Simulation summary

As₂OS₂ (P1̄, #2); r2SCAN+rVV10; electron effective mass parallel to the layers 3.2 m0; electron effective mass mn* (density of states) 1.6 m0; effective density of states in the conduction band at 300 K 5.2e+19 cm^-3; energy separation to the next conduction band 0.61 eV; effective mass (holes) 1.7 m0; hole mass mh along the layers 2.0 m0
Na₂Sb₅O₃(SCN)₂F₉ (P1̄, #2); r2SCAN+rVV10; electron effective mass parallel to the layers 3.2 m0; electron effective mass mn* (density of states) 6.4 m0; effective density of states in the conduction band at 300 K 4.1e+20 cm^-3; energy separation to the next conduction band 0.01 eV; effective mass (holes) 3.5 m0; hole mass mh along the layers 2.4 m0
potassium trihydrogen selenite (KH₃Se₂O₆) (Pbcn, #60); r2SCAN+rVV10; electron effective mass parallel to the layers 1.5 m0; electron effective mass mn* (density of states) 1.4 m0; effective density of states in the conduction band at 300 K 4e+19 cm^-3; energy separation to the next conduction band 0.10 eV; effective mass (holes) 6.6 m0; hole mass mh along the layers 5.6 m0
Er(OH)₂Cl (P2₁/m, #11); r2SCAN+rVV10; electron effective mass parallel to the layers 1.1 m0; electron effective mass mn* (density of states) 1.0 m0; effective density of states in the conduction band at 300 K 2.6e+19 cm^-3; energy separation to the next conduction band 0.75 eV; effective mass (holes) 1.5 m0; hole mass mh along the layers 1.2 m0
tin monosulfide (SnS) (Cmcm, #63); r2SCAN+rVV10; electron effective mass parallel to the layers 0.50 m0; electron effective mass mn* (density of states) 0.75 m0; effective density of states in the conduction band at 300 K 1.6e+19 cm^-3; energy separation to the next conduction band 2.15 eV; effective mass (holes) 1.4 m0; hole mass mh along the layers 2.0 m0 [expt.: SnS (orthorhombic, Pnma): hole mass = 0.95 m_e (density-of-states)]
gallium(III) selenide (Ga₂Se₃) (C2/m, #12); r2SCAN+rVV10; electron effective mass parallel to the layers 0.23 m0; electron effective mass mn* (density of states) 0.56 m0; effective density of states in the conduction band at 300 K 1.1e+19 cm^-3; energy separation to the next conduction band 0.02 eV; effective mass (holes) 0.65 m0; hole mass mh along the layers 0.44 m0
PuSBr (Pmmn); r2SCAN+rVV10; electron effective mass parallel to the layers 5.2 m0; electron effective mass mn* (density of states) 11 m0; effective density of states in the conduction band at 300 K 9.6e+20 cm^-3; energy difference from the first conduction band to the next with the same spin 0.00 eV; effective mass (holes) 23 m0; hole mass mh along the layers 15 m0
C₁₀H₈N₂O₈Se₂V₂ (P1̄, #2); r2SCAN+rVV10; electron effective mass parallel to the layers 9.2 m0; electron effective mass mn* (density of states) 6.2 m0; effective density of states in the conduction band at 300 K 3.8e+20 cm^-3; energy difference from the first conduction band to the next with the same spin 0.01 eV; effective mass (holes) 34 m0; hole mass mh along the layers 30 m0
Sb₃AsTe₆ (P2₁/m, #11); r2SCAN+rVV10; electron effective mass parallel to the layers 0.17 m0; electron effective mass mn* (density of states) 0.28 m0; effective density of states in the conduction band at 300 K 3.8e+18 cm^-3; energy separation to the next conduction band 0.20 eV; effective mass (holes) 0.84 m0; hole mass mh along the layers 0.80 m0
In₂VCl₅ (Imm2, #44); r2SCAN+U+rVV10; electron effective mass parallel to the layers 12 m0; electron effective mass mn* (density of states) 8.3 m0; effective density of states in the conduction band at 300 K 6e+20 cm^-3; energy difference from the first conduction band to the next with the same spin 0.58 eV; energy separation to the opposite-spin conduction band minimum 1.18 eV; effective mass (holes) 1.1 m0
Bi₂ZnO₄ (C2/m, #12); r2SCAN+rVV10; electron effective mass parallel to the layers 0.42 m0; electron effective mass mn* (density of states) 0.90 m0; effective density of states in the conduction band at 300 K 2.1e+19 cm^-3; energy separation to the next conduction band 0.14 eV; effective mass (holes) 1.4 m0; hole mass mh along the layers 1.0 m0
calcium metaborate tetrahydrate (Ca[B(OH)₄]₂) (P1̄, #2); r2SCAN+rVV10; electron effective mass parallel to the layers 0.56 m0; electron effective mass mn* (density of states) 0.54 m0; effective density of states in the conduction band at 300 K 9.8e+18 cm^-3; energy separation to the next conduction band 1.48 eV; effective mass (holes) 4.1 m0; hole mass mh along the layers 3.4 m0